Zr4SBr2 (R3m) was studied in r2SCAN, where its volume of the conventional unit cell (hexagonal axes) equals 494.6 Å³, its number of atoms in the cell equals 21 and its volume per atom equals 23.55 Å³. Within LDA, Al2SbBi (P-4m2) is found to have a cell volume of 118.6 Å³ and a number of atoms in the cell of 4. Within r2SCAN+U, Mn2CoAc3O9 (P-3m1) is found to have a unit cell volume (15 atoms) of 185.1 Å³ and a volume per atom of 12.34 Å³. Within GFN1-xTB (tight binding), InAl2P2As (Cm) is found to have a cell volume (24 atoms) of 549.1 Å³. delta-Al3Pd2 was studied in optB86b-vdW, where its unit-cell volume equals 80.05 Å³, its number of atoms in the cell equals 5 and its volume per atom equals 16.01 Å³. Ca2ScRuO6 (Fm-3m) was studied in mBEEF (remark: not the ground state), where its volume of the unit cell (40 atoms) equals 496.7 Å³. Within r2SCAN+rVV10, Sn4NiPd (P4/mmm) is found to have a cell volume (6 atoms) of 126.9 Å³ and a volume per atom of 21.15 Å³. Within PBEsol, Sn2PO4Cl (Ama2) is found to have a unit cell volume (Z = 4) of 552.6 Å³ and a volume per atom of 17.27 Å³. Within PBEsol, TiPbSr2O6 (P4/mmm) is found to have a unit cell volume of 134.1 Å³ and a number of formula units Z of 1. chalcopyrite SnMgAs2 was studied in HSE06+D3, where its unit cell volume (Z = 4) equals 423.2 Å³. Within r2SCAN+rVV10, AlAtBr6 (P21) is found to have a unit cell volume of 545.6 Å³ and a number of atoms in the cell of 16. Cr2SSe2 (R-3m) was studied in rev-vdW-DF2, where its unit-cell volume (hexagonal axes, Z = 3) equals 281.4 Å³ and its volume per atom equals 18.76 Å³.